[DFT-r2SCAN] orthorhombic ScTaRu (space group #63): unit cell volume (12 atoms) = 207.5 Å³, volume per atom = 17.29 Å³
[DFT-PBEsol] Mg2SSe (space group C2/c): volume of the conventional unit cell = 600.7 Å³, number of atoms in the cell = 32, volume per atom = 18.77 Å³
[DFT-r2SCAN] Ba3In2O5F2 (space group I4/mmm): cell volume V (Z = 2) = 401.0 Å³, volume per atom = 16.71 Å³
[DFT-r2SCAN] monoclinic Si₅TeO₁₂ (space group #5): volume of the conventional unit cell (Z = 2) = 560.9 Å³, volume per atom = 15.58 Å³
[r2SCAN+D4] hexagonal BaCdCO₃F₂ (space group #176): unit-cell volume = 212.1 Å³, number of atoms in the cell = 16, volume per atom = 13.26 Å³
[DFT-r2SCAN] monoclinic Mg₁₆IrAl₁₂ (space group #8): volume of the conventional unit cell (58 atoms) = 1114 Å³
[PET-MAD-S 1.6 (machine-learned potential)] HP3-silicon disulfide: unit cell volume (12 atoms) = 268.4 Å³, volume per atom = 22.37 Å³
[r2SCAN+rVV10] tetragonal BeSiSb₂ (space group #122): volume of the unit cell = 389.1 Å³, number of atoms in the cell = 16
[DFT (LDA)] tetragonal EuPd₂Si₂ (space group #139): conventional cell volume (Z = 2) = 167.9 Å³, volume per atom = 16.79 Å³
[r2SCAN0] monoclinic potassium cyanamide (space group #12): unit cell volume (Z = 2) = 178.0 Å³, volume per atom = 17.80 Å³
[DFT-PBE] tetragonal CsRuO₄ (space group #88): conventional cell volume (Z = 4) = 541.4 Å³, volume per atom = 22.56 Å³
[r2SCANh] orthorhombic Ta₃O₇F (space group #35): cell volume = 263.6 Å³, number of atoms in the cell = 22
[DFT-r2SCAN] tetragonal SrCa₂ (space group #139): unit-cell volume = 284.5 Å³, number of atoms in the cell = 6, volume per atom = 47.41 Å³
[DFT-r2SCAN] Y6CN2O3 (space group C2/m): conventional cell volume = 348.8 Å³, number of formula units Z = 2, volume per atom = 14.53 Å³
[r2SCAN+rVV10] rhombohedral Pt₂TeSe (space group #160): conventional cell volume (hexagonal axes) = 254.8 Å³, number of formula units Z = 3
[DFT-r2SCAN] CaAg2SiSe4 (space group I222): volume of the conventional unit cell = 391.7 Å³, number of atoms in the cell = 16
[r2SCAN+rVV10] orthorhombic Li₄Tl(CN₂)₂(NH₂) (space group #35): volume of the conventional unit cell (28 atoms) = 334.3 Å³
[optPBE-vdW] monoclinic Pt₂MoTeSe₅ (space group #8): unit cell volume (18 atoms) = 427.7 Å³
[SevenNet-0 (machine-learned potential)] NaLiTa2S4 (space group P-3m1): unit cell volume (8 atoms) = 136.1 Å³
[DFT-r2SCAN] rhombohedral Cs₂Ba₂O₃ (space group #166): cell volume (hexagonal axes) = 555.0 Å³, number of formula units Z = 3
[DFT-PBEsol] rhombohedral Ag₃Pd₃Sn₂ (space group #160): unit cell volume (hexagonal axes, 24 atoms) = 401.8 Å³, volume per atom = 16.74 Å³
[PET-MAD-S 1.6 (machine-learned potential)] tetragonal Hf₂AgAs₄ (space group #115): conventional cell volume = 137.6 Å³, number of formula units Z = 1
[r2SCAN+rVV10] tetragonal thallium gallium diselenide (space group #140): unit cell volume (Z = 4) = 414.6 Å³
[DFT-r2SCAN] tetragonal ThCo₂As₂ (space group #129): unit cell volume = 162.3 Å³, number of formula units Z = 2
[DFT (LDA)] tetragonal Zn₈In (space group #139): unit cell volume = 257.1 Å³, number of formula units Z = 2, volume per atom = 14.28 Å³
[DFT-r2SCAN] hexagonal Li₅NiN₂ (space group #191): cell volume = 86.40 Å³, number of formula units Z = 1
[r2SCAN+rVV10] orthorhombic Al₃NTe₃ (space group #44): volume of the conventional unit cell = 3521 Å³, number of formula units Z = 20
[vdW-DF-C09] BiSeCl (space group Pnma): volume of the unit cell (12 atoms) = 322.9 Å³, volume per atom = 26.91 Å³
[DFT-HSE06] monoclinic Ta₂ZrTiSi₂ (space group #12): volume of the conventional unit cell = 198.2 Å³, number of formula units Z = 2, volume per atom = 16.51 Å³
[DFT-HSE06] tetragonal HfTa₂Ge₂ (space group #127): conventional cell volume = 170.6 Å³, number of atoms in the cell = 10, volume per atom = 17.06 Å³
[DFT-r2SCAN] Sr7Al4Si9 (space group Fmm2): unit cell volume (80 atoms) = 2018 Å³
[DFT-r2SCAN] SrCo3Ge2 (space group P63/mmc): cell volume V = 204.1 Å³, number of formula units Z = 2, volume per atom = 17.01 Å³